With DFT (PBE), we obtain for SrCaRu₂O₆ [P4/mmm, No. 123] a cell volume of 122.9 Å³ and a number of formula units Z of 1.
With r2SCAN meta-GGA, we obtain for ThIrAl₂Si [I4mm, No. 107] a volume of the conventional unit cell (10 atoms) of 188.5 Å³ and a volume per atom of 18.85 Å³.
Calculations on La₂NiCuGe₄ [Amm2, No. 38] with r2SCAN meta-GGA yield a volume of the unit cell of 314.9 Å³ and a number of atoms in the cell of 16.
With HSE12+SOC, we obtain for Ag2HgSiS2Te2 [Fmm2] a unit cell volume (Z = 4) of 872.9 Å³.
Calculations on ZnCd₃Te₄ [P-43m, No. 215] with PET-OMAD-S (machine-learned potential) yield a cell volume V of 260.7 Å³ and a number of formula units Z of 1.
Calculations on Ca₂AlBiO₆ [R3, No. 146] with DFT (PBEsol) yield a unit cell volume (hexagonal axes, 30 atoms) of 381.3 Å³ and a volume per atom of 12.71 Å³.
Calculations on Na₃InI₂Cl₄ [P-1, No. 2] with r2SCAN+D3(BJ)-ATM yield a unit cell volume of 288.2 Å³ and a number of formula units Z of 1.
With DFT (PBEsol), we obtain for tetragonal Mo₂B a unit-cell volume (Z = 4) of 143.6 Å³.
With DFT (PBE), we obtain for HfSnS₄ [I-4, No. 82] (remark: doubtful: it relaxed to a cell whose proportions differ from the given one's by over 8%) a volume of the conventional unit cell (Z = 2) of 382.5 Å³.
Calculations on BAl₃N₄ [Pm, No. 6] with DFT (PBEsol) yield a unit cell volume of 148.7 Å³ and a number of formula units Z of 2.
With rev-vdW-DF2, we obtain for Pb₂O₃ [P2₁/c, No. 14] a volume of the unit cell of 316.4 Å³ and a number of formula units Z of 4.
Calculations on NbAs [P63/mmc] with DFT (PBE) yield a unit-cell volume (4 atoms) of 72.00 Å³ and a volume per atom of 18.00 Å³.
Calculations on CsK₂LiGe₄ [Pnma, No. 62] with r2SCAN meta-GGA yield a cell volume (32 atoms) of 1001 Å³.
Calculations on Li₂Ba₂Se₃ [R-3m, No. 166] with r2SCAN+rVV10 yield a cell volume V (hexagonal axes) of 600.2 Å³ and a number of atoms in the cell of 21.
With r2SCAN meta-GGA, we obtain for TiIrCo4 [F-43m] (remark: doubtful) a conventional cell volume of 290.7 Å³ and a number of formula units Z of 4.
With DFT (PBEsol), we obtain for In₃PAs₂ [P4/mmm, No. 123] (remark: doubtful: the cell's symmetry or starting geometry may have kept it from a lower structure) a unit cell volume (6 atoms) of 126.2 Å³.
Calculations on NbNi₃ [Pmmn, No. 59] with r2SCAN meta-GGA yield a unit cell volume (Z = 2) of 96.32 Å³.
With r2SCAN meta-GGA, we obtain for Ca₂Hg₃Tl₃ [Im-3m, No. 229] a volume of the unit cell (32 atoms) of 842.9 Å³ and a volume per atom of 26.34 Å³.
Calculations on Ni₄₇PtCu₁₆ [I4/mmm, No. 139] with r2SCAN meta-GGA yield a conventional cell volume of 1381 Å³, a number of atoms in the cell of 128 and a volume per atom of 10.79 Å³.
Calculations on rock-salt UO with BEEF-vdW yield a unit cell volume of 118.3 Å³ and a number of formula units Z of 4.
With rVV10, we obtain for BiSeI [Cmc2₁, No. 36] a cell volume V of 424.8 Å³ and a number of formula units Z of 4.
Calculations on NaAs₃O₄Cl₂ [P1, No. 1] with r2SCANh yield a volume of the unit cell (Z = 1) of 213.1 Å³.
With MACE-MPA-0 (machine-learned potential), we obtain for HfTaB₄ [Immm, No. 71] a conventional cell volume (Z = 2) of 115.3 Å³.
With DFT (PBEsol), we obtain for ordered Cd₀.₅Zn₀.₅Se [R3m, No. 160] a volume of the conventional unit cell (hexagonal axes) of 302.3 Å³ and a number of atoms in the cell of 12.
With r2SCAN+U, we obtain for NaLaVO₄ [Cmcm, No. 63] a conventional cell volume of 355.3 Å³, a number of atoms in the cell of 28 and a volume per atom of 12.69 Å³.
With DFT (PBEsol), we obtain for PdSe₅ [C2/m, No. 12] a unit-cell volume (Z = 2) of 256.4 Å³.
With mBEEF, we obtain for Hf₃N₄ [R-3m, No. 166] a unit cell volume (hexagonal axes, Z = 3) of 247.0 Å³.
Calculations on Ti₂MoPd₃Ge₃ [Amm2, No. 38] with PET-OMAD-S (machine-learned potential) yield a unit cell volume of 271.8 Å³ and a number of formula units Z of 2.
Calculations on ZnIn₂SnP₄ [I-4, No. 82] with HSE06 hybrid DFT yield a cell volume of 386.9 Å³ and a number of formula units Z of 2.
With SCAN, we obtain for CuInTe₂ [I-42d, No. 122] a cell volume of 474.5 Å³ and a number of atoms in the cell of 16.
With RPBE, we obtain for ZnGeN₂ [R3m, No. 160] a conventional cell volume (hexagonal axes, 12 atoms) of 149.6 Å³.
With MACE-MPA-0 (machine-learned potential), we obtain for Fe₆PtNi [P4/mmm, No. 123] a conventional cell volume (8 atoms) of 99.68 Å³.